| Formula | Symmetry | Case | Theory | Remark | Result | experiment |
|---|---|---|---|---|---|---|
| CdTe (cadmium telluride) | Pnnm | - | r2SCAN+rVV10 | - | density 5.87 g/cm³; cohesive energy 2.39 eV/atom | CdTe (F-43m): density = 5.9 g/cm³ (298 K); CdTe (ZnS type, F-43m): cohesive energy = 99 kcal/mol (atomization enthalpy at 298 K, thermochemical cycle) |
| Ba3Sc2O5F2 | I4/mmm | (001) slab, F-terminated, with Ba beneath, from the bulk band edges | r²SCAN | - | surface electron affinity -0.93 eV | - |
| RbLiHfS3 | Cmcm | Rb on Li's site | r2SCAN with HSE06 band edges | further charges may be stable | transition level above valence band (+2/0) 1.02 eV; transition level below conduction band (+2/0) 1.49 eV | - |
| RuB (ruthenium boride) | I41md | - | GGA-PBEsol | - | resistivity times mean free path, ρλ (in the basal plane) 9.384 10⁻¹⁶ Ω m²; resistivity times mean free path, ρλ (along c) 9.969 10⁻¹⁶ Ω m²; energy relative to the P-6m2 structure 77.08 meV/atom | - |